Computed values

TiAl3(001)/Sb(0001) / r²SCAN+rVV10 / work per unit area to separate the interface into two free surfaces 1.64 J/m2 / minimum interfacial distance 2.72 Å / ΔΦ (TiAl3 relative to Sb) 0.15 eV
tetragonal YSi2(101)/TiSi(110) / r²SCAN+rVV10 / work per unit area to separate the interface into two free surfaces 2.34 J/m2 / minimum interfacial distance 2.37 Å / ΔΦ (YSi2 relative to TiSi) -0.72 eV